First-principles data

When silver bismuth sulfide [I4₁/amd, tetragonal] is calculated with DFT-PBEsol, the volume of the conventional unit cell is 343.0 Å³ and the number of atoms in the cell is 16.
We ran DFT-HSE06 on Be3HgZn3S7 [R3m] and found that its volume of the conventional unit cell (hexagonal axes) is 763.3 Å³ and its number of formula units Z is 3.
We ran DFT-r2SCAN on GdPd₂Si [Pnma, orthorhombic] and found that its volume of the conventional unit cell (16 atoms) is 284.9 Å³ and its volume per atom is 17.81 Å³.
We ran DFT-PBE on Cs3Na2Br5 [I4/mmm] and found that its volume of the conventional unit cell is 856.3 Å³ and its number of atoms in the cell is 20.
When EuB2O4 [C2/c] is calculated with DFT-r2SCAN, the volume of the conventional unit cell (Z = 4) is 341.0 Å³ and the volume per atom is 12.18 Å³.
When CrB-type calcium monosilicide is calculated with DFT-r2SCAN, the volume of the conventional unit cell (8 atoms) is 189.6 Å³ and the volume per atom is 23.70 Å³.
When C15 TaV2 [Fd-3m] is calculated with DFT-r2SCAN, the volume of the conventional unit cell (Z = 8) is 359.0 Å³.
We ran r²SCAN+rVV10 on CsCrGeTe₃ [P2₁/m, monoclinic] and found that its volume of the conventional unit cell is 400.7 Å³ and its number of formula units Z is 2.